compound	space group	method	result
Sc2BiSe	R-3m	DFT (PBEsol)	volume of the conventional unit cell (hexagonal axes, 12 atoms) 272.2 Å³; volume per atom 22.68 Å³
HfTe	P6_3mc	PET-OMat-S (machine-learned potential)	cell volume V (4 atoms) 110.6 Å³
LiSb3O8	C2/m	DFT (PBEsol)	unit cell volume (Z = 2) 316.8 Å³
Mn2AlGe	I4mm	DFT (LDA)	unit cell volume (8 atoms) 101.9 Å³
HgBe2In2I6	P-1	r2SCAN+rVV10	unit cell volume (Z = 1) 385.7 Å³
Ce2S2Te	P-3m1	DFT (r2SCAN)	unit cell volume (Z = 1) 146.3 Å³
TiGeSi2N4O2	P1	DFT (PBE)	unit cell volume 138.2 Å³; number of atoms in the cell 10
Mg3CoPd2Sn3	P-62m	DFT (r2SCAN)	unit cell volume (Z = 1) 162.4 Å³; volume per atom 18.04 Å³
Y4CNS2	P2/m	DFT (LDA)	cell volume 138.7 Å³; number of formula units Z 1
ZrCoC2	Amm2	DFT (r2SCAN)	volume of the unit cell 85.04 Å³; number of formula units Z 2
Sr2Si3	Cmcm	DFT (r2SCAN)	cell volume 492.0 Å³; number of atoms in the cell 20
ordered GeS0.8Se0.2	I4/mmm	PET-OMat-S (machine-learned potential)	cell volume 414.3 Å³; number of atoms in the cell 20
K2CdThS4	P2/m	r2SCAN+D4	cell volume V 210.2 Å³; number of formula units Z 1
Co2NiAl3	P-3m1	PET-OMat-S (machine-learned potential)	unit-cell volume (6 atoms) 70.71 Å³
Li2HCl	R-3m	DFT (PBEsol)	volume of the conventional unit cell (hexagonal axes) 152.9 Å³; number of atoms in the cell 12
Li2TlBiO4	I-42m	hybrid DFT (HSE06)	unit-cell volume 212.1 Å³; number of atoms in the cell 16